Computed values

Zr2CoRh [Pmn21] by r²SCAN => mean Bader basin volume (Zr) 14.3 Å³, mean Bader basin volume (Co) 18.0 Å³, mean Bader basin volume (Rh) 22.5 Å³
Sc3Si [P42/n] by r²SCAN => mean Bader basin volume (Sc) 17.4 Å³, mean Bader basin volume (Si) 34.0 Å³
Fe3Mo5N8 [C2/m] by r²SCAN => mean Bader basin volume (Fe) 9.0 Å³, mean Bader basin volume (Mo) 10.6 Å³, mean Bader basin volume (N) 9.6 Å³
Hf4Zr2In3N3 [C2/c] by r²SCAN => mean Bader basin volume (Hf) 14.8 Å³, mean Bader basin volume (Zr) 14.8 Å³, mean Bader basin volume (In) 26.2 Å³, mean Bader basin volume (N) 12.2 Å³
Ti6TaIn5 [Cmmm] by r²SCAN => mean Bader basin volume (Ti) 13.5 Å³, mean Bader basin volume (Ta) 23.7 Å³, mean Bader basin volume (In) 24.6 Å³
Y3GaN [Cmcm] by r²SCAN => mean Bader basin volume (Y) 18.2 Å³, mean Bader basin volume (Ga) 36.0 Å³, mean Bader basin volume (N) 16.7 Å³
Li3Cu4SnO8 [C2/m] by r²SCAN => mean Bader basin volume (Li) 3.1 Å³, mean Bader basin volume (Cu) 9.2 Å³, mean Bader basin volume (Sn) 9.4 Å³, mean Bader basin volume (O) 12.5 Å³
Rh2ZrIn [I4/mmm] by r²SCAN => mean Bader basin volume (Rh) 19.3 Å³, mean Bader basin volume (Zr) 12.8 Å³, mean Bader basin volume (In) 16.0 Å³
Sc3Zn4Ge2 [P-62m] by r²SCAN => mean Bader basin volume (Sc) 11.8 Å³, mean Bader basin volume (Zn) 16.9 Å³, mean Bader basin volume (Ge) 24.4 Å³
CaAu4ZnGa2 [R-3m] by r²SCAN => mean Bader basin volume (Ca) 13.9 Å³, mean Bader basin volume (Au) 23.7 Å³, mean Bader basin volume (Zn) 10.9 Å³, mean Bader basin volume (Ga) 15.9 Å³
Ba2MgFe2B2P4O18 [P-1] by r2SCAN+U => mean Bader basin volume (Ba) 23.6 Å³, mean Bader basin volume (Mg) 5.7 Å³, mean Bader basin volume (Fe) 10.0 Å³, mean Bader basin volume (B) 1.2 Å³, mean Bader basin volume (P) 2.8 Å³, mean Bader basin volume (O) 14.8 Å³
V6WMo2 [Fmmm] by r²SCAN => mean Bader basin volume (V) 12.4 Å³, mean Bader basin volume (W) 18.0 Å³, mean Bader basin volume (Mo) 17.1 Å³
TlCuZrSe3 [Cmcm] by r²SCAN => mean Bader basin volume (Tl) 29.0 Å³, mean Bader basin volume (Cu) 13.5 Å³, mean Bader basin volume (Zr) 13.5 Å³, mean Bader basin volume (Se) 29.6 Å³
NiPdBi2 [P-3m1] by r²SCAN => mean Bader basin volume (Ni) 14.0 Å³, mean Bader basin volume (Pd) 19.6 Å³, mean Bader basin volume (Bi) 25.1 Å³
MnFe4SiB2 [I4/mcm] by r²SCAN => mean Bader basin volume (Mn) 8.9 Å³, mean Bader basin volume (Fe) 10.3 Å³, mean Bader basin volume (Si) 12.6 Å³, mean Bader basin volume (B) 8.2 Å³
MnCoSn4 [I4/m] by r²SCAN => mean Bader basin volume (Mn) 14.1 Å³, mean Bader basin volume (Co) 14.5 Å³, mean Bader basin volume (Sn) 23.2 Å³